Crystal, Symmetry, System, Theory, Result
AlIr2O6, Pnnm, -, r2SCAN, volume 10.1 Å³ per atom
HgCdTe2, P3m1, -, HSE06+SOC, undoped conductivity over relaxation time (300 K) 0.0012 ×10¹⁸ per Ω m s; undoped conductivity over relaxation time (600 K) 0.091 ×10¹⁸ per Ω m s; undoped conductivity over relaxation time (900 K) 0.45 ×10¹⁸ per Ω m s
F6Rb2Th, P-62m, -, r2SCAN, electron Frohlich coupling 7.29; hole Frohlich coupling 15.9; mean longitudinal polar phonon 42 meV
AuC2K, P4/mmm, -, r²SCAN shifted to the HSE06 gap, refractive index at 589 nm (across c) 1.80; refractive index at 589 nm (along c) 2.72
Cu4Si4Tb3, Immm, -, r2SCAN, reflectance (450 nm) 47 %; reflectance (550 nm) 45 %; reflectance (633 nm) 49 %; reflectance (650 nm) 50 %
AsCsH, C2/m, -, HSE06, energy of formation -0.35 eV per atom
Ag7Bi8CsF32, Immm, -, r²SCAN0, volume 15.5 Å³ per atom
ZrNb4Mo, C2/m, -, r2SCAN, shear modulus 31.5 GPa; Young's modulus 89.0 GPa; Poisson ratio 0.41; density 8.46 g/cm³; hydrostatic bulk modulus 164 GPa; universal anisotropy index 3.5
AgAuPtY, I-4m2, uniaxially strained by -0.5% along [001], r²SCAN+rVV10, "density of states within about 0.2 eV of the Fermi level 0.443 states/eV per atom; mean Fermi velocity 5.202 10⁵ m/s; energy relative to the unstrained cell 0.146 meV/atom; uniaxial stress, positive in tension -0.399 GPa"
Ti2Al, I4/mmm, -, BEEF-vdW, "resistivity times mean free path, ρλ (in the basal plane) 11.16 10⁻¹⁶ Ω m²; resistivity times mean free path, ρλ (along c) 87.69 10⁻¹⁶ Ω m²"
Ba3In4O9, R-3, -, r2SCAN, energy of formation -2.24 eV per atom
VP4, C2/c, -, r²SCAN shifted to the HSE06 gap, refractive index at long wavelengths 4.02; electronic permittivity 16.2; refractive index at 589 nm 4.77; birefringence at long wavelengths 0.459; birefringence at 589 nm 1.065; onset of direct absorption at 1 per μm 1.27 eV
Cu4Ga2Zn3, R-3m, -, r²SCAN+rVV10, volume 13.4 Å³ per atom
Cl5Cs2KOZr, I4mm, -, HSE06, lowest optical phonon at the zone centre (negative if imaginary) -38.18 cm⁻¹
PtCu2Au, Cmmm, -, r2SCAN, mean Bader charge (Pt) -0.48 e; mean Bader charge (Cu) 0.38 e; mean Bader charge (Au) -0.29 e
Mg30MnO32Ti, P4/mmm, -, r²SCAN+U, distance to the next valence band of its spin 0.00 eV; distance to the valence top of the other spin 2.11 eV